Computed values

At the DFT-r2SCAN level, CaMgPd2Ge2 (space group P-3m1) shows an interband contribution to ε2 at 0.5 eV of 13, an interband contribution to ε2 at 0.75 eV of 43, an interband contribution to ε2 at 1 eV of 22, an interband contribution to ε2 at 1.25 eV of 16, an interband contribution to ε2 at 1.5 eV of 13 and an interband contribution to ε2 at 2 eV of 11.
According to DFT-r2SCAN, PtHf6Sb2 (space group P-62m, hexagonal) has an interband contribution to ε2 at 0.5 eV of 32, an interband contribution to ε2 at 0.75 eV of 35, an interband contribution to ε2 at 1 eV of 26, an interband contribution to ε2 at 1.25 eV of 28, an interband contribution to ε2 at 1.5 eV of 29 and an interband contribution to ε2 at 2 eV of 22.
According to DFT-r2SCAN, Au2Ag3Pd2 (space group C2/m, monoclinic) has an interband contribution to ε2 at 0.5 eV of 64, an interband contribution to ε2 at 0.75 eV of 26, an interband contribution to ε2 at 1 eV of 15, an interband contribution to ε2 at 1.25 eV of 17, an interband contribution to ε2 at 1.5 eV of 17 and an interband contribution to ε2 at 2 eV of 13.
At the DFT-r2SCAN level, GaNi2La2 (space group Cmmm, orthorhombic) shows an interband contribution to ε2 at 3 eV of 12 and an interband contribution to ε2 at 5 eV of 7.0.
At the r2SCAN+rVV10 level, IrIn4S2 (space group C2/m) shows an interband contribution to ε2 at 3 eV of 11 and an interband contribution to ε2 at 5 eV of 9.8.
According to DFT-r2SCAN, Nb2NiRh3 (space group Cmmm) has an interband contribution to ε2 at 0.5 eV of 57, an interband contribution to ε2 at 0.75 eV of 47, an interband contribution to ε2 at 1 eV of 43, an interband contribution to ε2 at 1.25 eV of 40, an interband contribution to ε2 at 1.5 eV of 48 and an interband contribution to ε2 at 2 eV of 40.
At the DFT-r2SCAN level, Ga2Er (space group P6/mmm, hexagonal) shows an interband contribution to ε2 at 3 eV of 14 and an interband contribution to ε2 at 5 eV of 9.8.
At the DFT-r2SCAN level, BiSc6P4 (space group Cmcm, orthorhombic) shows an interband contribution to ε2 at 0.5 eV of 30, an interband contribution to ε2 at 0.75 eV of 15, an interband contribution to ε2 at 1 eV of 11, an interband contribution to ε2 at 1.25 eV of 9.2, an interband contribution to ε2 at 1.5 eV of 9.0 and an interband contribution to ε2 at 2 eV of 14.
According to DFT-r2SCAN, Zn4CrMg (space group F-43m, cubic) has an interband contribution to ε2 at 0.5 eV of 49, an interband contribution to ε2 at 0.75 eV of 49, an interband contribution to ε2 at 1 eV of 28, an interband contribution to ε2 at 1.25 eV of 25, an interband contribution to ε2 at 1.5 eV of 33 and an interband contribution to ε2 at 2 eV of 30.
At the DFT-r2SCAN level, Pd4Sr2Ge3As (space group P-4m2, tetragonal) shows an interband contribution to ε2 at 3 eV of 5.3 and an interband contribution to ε2 at 5 eV of 7.1.
At the r2SCAN+rVV10 level, Tl4Ba3Sb4 (space group Immm, orthorhombic) shows an interband contribution to ε2 at 3 eV of 16 and an interband contribution to ε2 at 5 eV of 6.1.
At the DFT-r2SCAN level, SnNbTiN (space group P-6m2, hexagonal) shows an interband contribution to ε2 at 3 eV of 14 and an interband contribution to ε2 at 5 eV of 11.
According to DFT-r2SCAN, ZnAu2Ca2 (space group Immm, orthorhombic) has an interband contribution to ε2 at 3 eV of 4.2 and an interband contribution to ε2 at 5 eV of 5.2.
At the DFT-r2SCAN level, Al8Cu3La3 (space group Immm, orthorhombic) shows an interband contribution to ε2 at 3 eV of 14 and an interband contribution to ε2 at 5 eV of 8.2.
At the DFT-r2SCAN level, GaZrHf2N (space group Cmcm, orthorhombic) shows an interband contribution to ε2 at 3 eV of 12 and an interband contribution to ε2 at 5 eV of 7.3.
At the DFT-r2SCAN level, Cu3Al2 (space group R-3m) shows an interband contribution to ε2 at 3 eV of 16 and an interband contribution to ε2 at 5 eV of 7.0.
According to DFT-r2SCAN, Th2Pt4BeSi3 (space group P-4m2) has an interband contribution to ε2 at 3 eV of 13 and an interband contribution to ε2 at 5 eV of 9.8.
According to DFT-r2SCAN, Y4MgPd5 (space group P4/mmm) has an interband contribution to ε2 at 3 eV of 6.3 and an interband contribution to ε2 at 5 eV of 8.4.
At the DFT-r2SCAN level, Hf8Si (space group I4/mmm, tetragonal) shows an interband contribution to ε2 at 0.5 eV of 114, an interband contribution to ε2 at 0.75 eV of 82, an interband contribution to ε2 at 1 eV of 55, an interband contribution to ε2 at 1.25 eV of 38, an interband contribution to ε2 at 1.5 eV of 26 and an interband contribution to ε2 at 2 eV of 18.
According to DFT-r2SCAN, Ga4InLa5 (space group P4/mmm, tetragonal) has an interband contribution to ε2 at 3 eV of 10 and an interband contribution to ε2 at 5 eV of 6.7.
According to DFT-r2SCAN, TaSrO3 (space group Pnma, orthorhombic) has an interband contribution to ε2 at 3 eV of 0.41 and an interband contribution to ε2 at 5 eV of 0.41.
According to DFT-r2SCAN, Au6MgGe (space group I4/mmm, tetragonal) has an interband contribution to ε2 at 0.5 eV of 74, an interband contribution to ε2 at 0.75 eV of 55, an interband contribution to ε2 at 1 eV of 54, an interband contribution to ε2 at 1.25 eV of 33, an interband contribution to ε2 at 1.5 eV of 22 and an interband contribution to ε2 at 2 eV of 15.
According to DFT-r2SCAN, Ga5PtRh4 (space group P4/mmm, tetragonal) has an interband contribution to ε2 at 0.5 eV of 58, an interband contribution to ε2 at 0.75 eV of 39, an interband contribution to ε2 at 1 eV of 25, an interband contribution to ε2 at 1.25 eV of 21, an interband contribution to ε2 at 1.5 eV of 16 and an interband contribution to ε2 at 2 eV of 12.
According to DFT-r2SCAN, molybdenum antimonide (space group Im-3m, cubic) has an interband contribution to ε2 at 3 eV of 27 and an interband contribution to ε2 at 5 eV of 15.
According to DFT-r2SCAN, MgZrTa (space group Cmme) has an interband contribution to ε2 at 0.5 eV of 127, an interband contribution to ε2 at 0.75 eV of 84, an interband contribution to ε2 at 1 eV of 52, an interband contribution to ε2 at 1.25 eV of 29, an interband contribution to ε2 at 1.5 eV of 27 and an interband contribution to ε2 at 2 eV of 19.
At the DFT-r2SCAN level, Pt7MgAs2 (space group I4/mmm, tetragonal) shows an interband contribution to ε2 at 0.5 eV of 44, an interband contribution to ε2 at 0.75 eV of 41, an interband contribution to ε2 at 1 eV of 41, an interband contribution to ε2 at 1.25 eV of 28, an interband contribution to ε2 at 1.5 eV of 29 and an interband contribution to ε2 at 2 eV of 24.
According to DFT-r2SCAN, Pt2CoTi3 (space group P4/mmm, tetragonal) has an interband contribution to ε2 at 0.5 eV of 55, an interband contribution to ε2 at 0.75 eV of 57, an interband contribution to ε2 at 1 eV of 52, an interband contribution to ε2 at 1.25 eV of 42, an interband contribution to ε2 at 1.5 eV of 29 and an interband contribution to ε2 at 2 eV of 20.
According to DFT-r2SCAN, Cu3NiLa2 (space group Pmm2, orthorhombic) has an interband contribution to ε2 at 0.5 eV of 46, an interband contribution to ε2 at 0.75 eV of 48, an interband contribution to ε2 at 1 eV of 42, an interband contribution to ε2 at 1.25 eV of 33, an interband contribution to ε2 at 1.5 eV of 22 and an interband contribution to ε2 at 2 eV of 15.
At the DFT-r2SCAN level, AlSc6Te2 (space group P-62m, hexagonal) shows an interband contribution to ε2 at 3 eV of 8.9 and an interband contribution to ε2 at 5 eV of 10.
According to DFT-r2SCAN, SnAg4Y3S8 (space group R-3m, rhombohedral) has an interband contribution to ε2 at 0.5 eV of 0.00, an interband contribution to ε2 at 0.75 eV of 0.08, an interband contribution to ε2 at 1 eV of 0.67, an interband contribution to ε2 at 1.25 eV of 1.0, an interband contribution to ε2 at 1.5 eV of 1.2 and an interband contribution to ε2 at 2 eV of 3.9.
At the DFT-r2SCAN level, AlNiZr (space group Pnma, orthorhombic) shows an interband contribution to ε2 at 0.5 eV of 62, an interband contribution to ε2 at 0.75 eV of 52, an interband contribution to ε2 at 1 eV of 45, an interband contribution to ε2 at 1.25 eV of 29, an interband contribution to ε2 at 1.5 eV of 24 and an interband contribution to ε2 at 2 eV of 16.
According to DFT-r2SCAN, MoNb6Ta2 (space group P-1, triclinic) has an interband contribution to ε2 at 0.5 eV of 77, an interband contribution to ε2 at 0.75 eV of 23, an interband contribution to ε2 at 1 eV of 13, an interband contribution to ε2 at 1.25 eV of 13, an interband contribution to ε2 at 1.5 eV of 15 and an interband contribution to ε2 at 2 eV of 19.